Simulation summary

## AlGa₂As₃ (P3m1)
DFT-PBE results
cell volume V (6 atoms): 142.0 Å³

## C15 Laves phase V₂Ta
MACE-MPA-0 (machine-learned potential) results
cell volume V (24 atoms): 363.4 Å³
volume per atom: 15.14 Å³

## TaAsPCl₁₃ (Cmc2₁)
r²SCAN+rVV10 results
volume of the unit cell: 1775 Å³
number of formula units Z: 4

## Mo₅W₂ (R3̄m)
DFT (r2SCAN) results
unit cell volume (hexagonal axes): 330.1 Å³
number of atoms in the cell: 21
volume per atom: 15.72 Å³

## CdZnCu₂La₂ (P3̄m1)
MACE-MPA-0 (machine-learned potential) results
unit cell volume: 279.8 Å³
number of formula units Z: 2

## Hg4TeS3 (P-43m)
DFT (LDA) results
volume of the unit cell: 215.2 Å³
number of formula units Z: 1

## PbBr2 (Fm-3m)
DFT (r2SCAN) results
conventional cell volume: 400.2 Å³
number of atoms in the cell: 12

## PbRuTeO6 (P312)
CAM-B3LYP results
cell volume V (Z = 1): 129.3 Å³
volume per atom: 14.37 Å³

## MgLi₂F₄ (Cmmm)
DFT-PBEsol results
cell volume V: 143.7 Å³
number of formula units Z: 2
volume per atom: 10.27 Å³

## CsCl-type iron monosilicide
rMS-RPBEl results
unit cell volume: 20.58 Å³
number of formula units Z: 1

## PtSi (P4/nmm)
hybrid DFT (HSE06) results
cell volume: 57.29 Å³
number of atoms in the cell: 4

## SnTe (tin telluride) (I4₁md)
BLYP results
unit cell volume (Z = 4): 295.0 Å³